Within DFT (r2SCAN), Al2Ru3Ti in P4/mmm is found to have an unscreened Drude ħω_p of 6.07 eV, a smallest principal value of unscreened ħω_p of 5.74 eV, a lowest plasmon excitation energy of 19.92 eV, a solar absorptivity of the opaque material of 45 %, a T_vis of a 10 nm film of 28 % and a width of the hyperbolic region of 0.00 eV.
Within DFT (r2SCAN), CsZn3F9 in P6/mmm is found to have an unscreened Drude ħω_p of 2.63 eV, a smallest principal value of unscreened ħω_p of 2.37 eV, a lowest plasmon excitation energy of 2.61 eV, a width of the transparency window above the plasmon of 6.25 eV, a localised surface plasmon Q factor (−ε1/ε2) for 633 nm light of 0.45 and a solar absorptivity of the opaque material of 51 %.
Within DFT (r2SCAN), Ag2IrY3 in Cmmm is found to have an unscreened Drude ħω_p of 4.27 eV, a smallest principal value of unscreened ħω_p of 3.99 eV, a lowest plasmon excitation energy of 11.75 eV, a localised surface plasmon Q factor (−ε1/ε2) for 633 nm light of 0.33, a solar absorptivity of the opaque material of 41 % and a T_vis of a 10 nm film of 45 %.
Y6As5Se in C2/m was studied in DFT (r2SCAN), where its unscreened Drude ħω_p equals 3.36 eV, its lowest plasmon excitation energy equals 1.01 eV, its width of the transparency window above the plasmon equals 0.52 eV, its solar absorptivity of the opaque material equals 65 %, its T_vis of a 10 nm film equals 43 % and its width of the hyperbolic region equals 0.00 eV.
Within DFT (r2SCAN), Mg3IrZn8 in R3m is found to have an unscreened Drude ħω_p of 3.65 eV, a smallest principal value of unscreened ħω_p of 3.60 eV, a lowest plasmon excitation energy of 13.74 eV, a localised surface plasmon Q factor (−ε1/ε2) for 633 nm light of 0.05, a solar absorptivity of the opaque material of 37 % and a T_vis of a 10 nm film of 12 %.
Within DFT (r2SCAN), ZnCuCa in Pmma is found to have an unscreened Drude ħω_p of 6.31 eV, a smallest principal value of unscreened ħω_p of 5.75 eV, a lowest plasmon excitation energy of 10.88 eV, a localised surface plasmon Q factor (−ε1/ε2) for 633 nm light of 2.0 and a solar absorptivity of the opaque material of 24 %.
ZnRh4La2Si3 in P-4m2 was studied in DFT (r2SCAN), where its unscreened Drude ħω_p equals 3.71 eV, its smallest principal value of unscreened ħω_p equals 2.42 eV, its lowest plasmon excitation energy equals 15.14 eV, its localised surface plasmon Q factor (−ε1/ε2) for 633 nm light equals 0.08, its solar absorptivity of the opaque material equals 43 % and its T_vis of a 10 nm film equals 29 %.
Within DFT (r2SCAN), Pd5MgCaP2 in P4/mmm is found to have an unscreened Drude ħω_p of 3.21 eV, a smallest principal value of unscreened ħω_p of 3.12 eV, a lowest plasmon excitation energy of 13.40 eV, a localised surface plasmon Q factor (−ε1/ε2) for 633 nm light of 0.48, a solar absorptivity of the opaque material of 38 % and a T_vis of a 10 nm film of 24 %.
Within DFT (r2SCAN), Mn4CrTa in F-43m is found to have an unscreened Drude ħω_p of 2.02 eV, a lowest plasmon excitation energy of 16.75 eV, a solar absorptivity of the opaque material of 39 %, a T_vis of a 10 nm film of 17 % and a mean imaginary dielectric constant ε₂ due to interband transitions at wavelengths of 800 to 2500 nm of 53.
Within DFT (r2SCAN), InAu2Mg7 in I4/mmm is found to have an unscreened Drude ħω_p of 6.20 eV, a smallest principal value of unscreened ħω_p of 5.46 eV, a lowest plasmon excitation energy of 10.01 eV, a localised surface plasmon Q factor (−ε1/ε2) for 633 nm light of 0.57, a solar absorptivity of the opaque material of 25 % and a T_vis of a 10 nm film of 19 %.
Within r2SCAN+rVV10, GaLa2P in Cmcm is found to have an unscreened Drude ħω_p of 2.25 eV, a smallest principal value of unscreened ħω_p of 0.65 eV, a lowest plasmon excitation energy of 12.53 eV, a solar absorptivity of the opaque material of 59 %, a T_vis of a 10 nm film of 35 % and a width of the hyperbolic region of 0.00 eV.
Within DFT (r2SCAN), GaRh4TiMg2 in P4/mmm is found to have an unscreened Drude ħω_p of 4.11 eV, a smallest principal value of unscreened ħω_p of 3.95 eV, a lowest plasmon excitation energy of 16.85 eV, a solar absorptivity of the opaque material of 45 %, a T_vis of a 10 nm film of 22 % and a width of the hyperbolic region of 0.00 eV.
RhFe4Mo in F-43m was studied in DFT (r2SCAN), where its unscreened Drude ħω_p equals 3.17 eV, its lowest plasmon excitation energy equals 9.84 eV, its localised surface plasmon Q factor (−ε1/ε2) for 633 nm light equals 0.07, its solar absorptivity of the opaque material equals 36 %, its T_vis of a 10 nm film equals 13 % and its mean imaginary dielectric constant ε₂ due to interband transitions at wavelengths of 800 to 2500 nm equals 55.
Within DFT (r2SCAN), Mg3Pt4Cu in P4/mmm is found to have an unscreened Drude ħω_p of 6.17 eV, a smallest principal value of unscreened ħω_p of 6.04 eV, a localised surface plasmon Q factor (−ε1/ε2) for 633 nm light of 0.25, a solar absorptivity of the opaque material of 33 %, a T_vis of a 10 nm film of 25 % and a width of the hyperbolic region of 0.00 eV.
Within DFT (r2SCAN), Sn2Mn3Se2 in R-3m is found to have an unscreened Drude ħω_p of 3.58 eV, a lowest plasmon excitation energy of 16.83 eV, a solar absorptivity of the opaque material of 48 %, a T_vis of a 10 nm film of 31 % and a mean imaginary dielectric constant ε₂ due to interband transitions at wavelengths of 800 to 2500 nm of 26.
Within DFT (r2SCAN), ScZrRuGa in P4mm is found to have an unscreened Drude ħω_p of 2.55 eV, a smallest principal value of unscreened ħω_p of 2.13 eV, a lowest plasmon excitation energy of 14.09 eV, a solar absorptivity of the opaque material of 43 %, a T_vis of a 10 nm film of 16 % and a width of the hyperbolic region of 0.00 eV.
Within DFT (r2SCAN), FeCo2Ir in P4/mmm is found to have an unscreened Drude ħω_p of 6.26 eV, a smallest principal value of unscreened ħω_p of 5.94 eV, a localised surface plasmon Q factor (−ε1/ε2) for 633 nm light of 0.18, a solar absorptivity of the opaque material of 36 %, a T_vis of a 10 nm film of 23 % and a width of the hyperbolic region of 0.00 eV.
Ag5Th in F-43m was studied in DFT (r2SCAN), where its unscreened Drude ħω_p equals 3.84 eV, its lowest plasmon excitation energy equals 9.97 eV, its localised surface plasmon Q factor (−ε1/ε2) for 633 nm light equals 0.46, its solar absorptivity of the opaque material equals 39 %, its T_vis of a 10 nm film equals 27 % and its mean imaginary dielectric constant ε₂ due to interband transitions at wavelengths of 800 to 2500 nm equals 39.
Within DFT (r2SCAN), GaAg2Ba in P63/mmc is found to have an unscreened Drude ħω_p of 4.97 eV, a smallest principal value of unscreened ħω_p of 1.92 eV, a lowest plasmon excitation energy of 2.94 eV, a width of the transparency window above the plasmon of 0.00 eV, a localised surface plasmon Q factor (−ε1/ε2) for 633 nm light of 0.55 and a solar absorptivity of the opaque material of 36 %.
Within r2SCAN+rVV10, Sn4AuSe2S in P2/m is found to have an unscreened Drude ħω_p of 4.72 eV, a smallest principal value of unscreened ħω_p of 4.55 eV, a lowest plasmon excitation energy of 15.81 eV, a localised surface plasmon Q factor (−ε1/ε2) for 633 nm light of 0.16, a solar absorptivity of the opaque material of 36 % and a T_vis of a 10 nm film of 19 %.
Within DFT (r2SCAN), GaZrCu2 in Fm-3m is found to have an unscreened Drude ħω_p of 5.55 eV, a lowest plasmon excitation energy of 14.95 eV, an interband threshold energy Eib of 0.65 eV, a solar absorptivity of the opaque material of 50 %, a T_vis of a 10 nm film of 30 % and a mean imaginary dielectric constant ε₂ due to interband transitions at wavelengths of 800 to 2500 nm of 7.0.
MgNi4Ag in F-43m was studied in DFT (r2SCAN), where its unscreened Drude ħω_p equals 4.45 eV, its localised surface plasmon Q factor (−ε1/ε2) for 633 nm light equals 0.52, its solar absorptivity of the opaque material equals 33 %, its T_vis of a 10 nm film equals 28 % and its mean imaginary dielectric constant ε₂ due to interband transitions at wavelengths of 800 to 2500 nm equals 49.
Within DFT (r2SCAN), CuPt2Mg3Y3 in P-62m is found to have an unscreened Drude ħω_p of 3.79 eV, a smallest principal value of unscreened ħω_p of 2.99 eV, a localised surface plasmon Q factor (−ε1/ε2) for 633 nm light of 0.36, a solar absorptivity of the opaque material of 35 %, a T_vis of a 10 nm film of 27 % and a mean imaginary dielectric constant ε₂ due to interband transitions at wavelengths of 800 to 2500 nm of 41.
AlInLa in Immm was studied in DFT (r2SCAN), where its unscreened Drude ħω_p equals 3.52 eV, its smallest principal value of unscreened ħω_p equals 2.87 eV, its lowest plasmon excitation energy equals 12.06 eV, its solar absorptivity of the opaque material equals 50 %, its T_vis of a 10 nm film equals 30 % and its width of the hyperbolic region equals 0.00 eV.
Within DFT (r2SCAN), Sn6CuCa2 in Amm2 is found to have an unscreened Drude ħω_p of 4.74 eV, a smallest principal value of unscreened ħω_p of 2.20 eV, a lowest plasmon excitation energy of 13.20 eV, a localised surface plasmon Q factor (−ε1/ε2) for 633 nm light of 0.28, a solar absorptivity of the opaque material of 33 % and a T_vis of a 10 nm film of 21 %.
Pt2NiW in Pmmm was studied in DFT (r2SCAN), where its unscreened Drude ħω_p equals 6.08 eV, its smallest principal value of unscreened ħω_p equals 5.15 eV, its localised surface plasmon Q factor (−ε1/ε2) for 633 nm light equals 0.01, its solar absorptivity of the opaque material equals 34 %, its T_vis of a 10 nm film equals 11 % and its width of the hyperbolic region equals 0.00 eV.
Al2CuTi in P4/mmm was studied in DFT (r2SCAN), where its unscreened Drude ħω_p equals 4.69 eV, its smallest principal value of unscreened ħω_p equals 4.40 eV, its lowest plasmon excitation energy equals 16.96 eV, its solar absorptivity of the opaque material equals 47 %, its T_vis of a 10 nm film equals 27 % and its width of the hyperbolic region equals 0.00 eV.
Within DFT (r2SCAN), Zn2AuY5 in I4/mcm is found to have an unscreened Drude ħω_p of 1.95 eV, a smallest principal value of unscreened ħω_p of 1.50 eV, a lowest plasmon excitation energy of 12.78 eV, a localised surface plasmon Q factor (−ε1/ε2) for 633 nm light of 0.74, a solar absorptivity of the opaque material of 38 % and a T_vis of a 10 nm film of 38 %.
SnY4GeN2 in P-6m2 was studied in DFT (r2SCAN), where its unscreened Drude ħω_p equals 3.69 eV, its smallest principal value of unscreened ħω_p equals 1.21 eV, its lowest plasmon excitation energy equals 8.27 eV, its localised surface plasmon Q factor (−ε1/ε2) for 633 nm light equals 0.19 and its solar absorptivity of the opaque material equals 45 %.
Within DFT (r2SCAN), Pd9Nb2Y in I4/mmm is found to have an unscreened Drude ħω_p of 3.70 eV, a smallest principal value of unscreened ħω_p of 2.80 eV, a lowest plasmon excitation energy of 9.56 eV, a solar absorptivity of the opaque material of 44 %, a T_vis of a 10 nm film of 14 % and a width of the hyperbolic region of 0.00 eV.
Within DFT (r2SCAN), Zr2PdAu3Al2 in P3m1 is found to have an unscreened Drude ħω_p of 3.18 eV, a smallest principal value of unscreened ħω_p of 2.07 eV, a lowest plasmon excitation energy of 13.41 eV, a solar absorptivity of the opaque material of 50 %, a T_vis of a 10 nm film of 22 % and a width of the hyperbolic region of 0.00 eV.
Nb3B2S in P63/mmc was studied in DFT (r2SCAN), where its unscreened Drude ħω_p equals 4.28 eV, its smallest principal value of unscreened ħω_p equals 4.12 eV, its lowest plasmon excitation energy equals 22.23 eV, its solar absorptivity of the opaque material equals 45 %, its T_vis of a 10 nm film equals 25 % and its width of the hyperbolic region equals 0.00 eV.